First-principles data

| Compound | Symmetry | Theory | Result |
|---|---|---|---|
| La2 Li1 Na1 S4 | Imma | DFT-r2SCAN | hole effective mass along [100] 1.9 mₑ; effective mass of holes in the c direction 2.4 mₑ; hole effective mass along [010] 2.9 mₑ |
| F6 Fe1 Rh1 | P3̄1c | r²SCAN+U | effective mass of holes in the a–b plane 31 mₑ; effective mass of holes in the c direction 3.1 mₑ |
| O10 P2 Sr1 V2 | Fdd2 | r²SCAN+U | effective mass of holes in the c direction 3.6 mₑ; hole effective mass along [010] 4.7 mₑ; hole effective mass along [100] 12 mₑ |
| Ce1 Na8 O6 | R3̄ | DFT-r2SCAN | effective mass of holes in the a–b plane 9.2 mₑ; effective mass of holes in the c direction 9.5 mₑ |
| Cs1 Hf1 Na1 S3 | Cmcm | r²SCAN+rVV10 | effective mass of holes in the c direction 0.60 mₑ; hole effective mass along [010] 2.1 mₑ; hole effective mass along [100] 14 mₑ |
| Lu2(CN2)3 | R-3c | DFT-r2SCAN | effective mass of holes in the a–b plane 4.1 mₑ; effective mass of holes in the c direction 1.1 mₑ |
| Na2Li2PaSe4 | C2/m | DFT-r2SCAN | hole effective mass along [010] 7.1 mₑ |
| K1 O5 Os1 Sr2 | Immm | DFT-r2SCAN | hole effective mass along [010] 8.8 mₑ; hole effective mass along [100] 14 mₑ; effective mass of holes in the c direction 18 mₑ |